First-principles data

amorphous Hf–Sr–O (26.5 at.% Hf, 10.3 at.% Sr and 63.2 at.% O); r2SCAN+rVV10 (remark: a learned potential made the glass); constant-volume specific heat (harmonic approximation, 500 K): 0.340 kJ/(kg K); constant-volume specific heat (harmonic approximation, 600 K): 0.350 kJ/(kg K)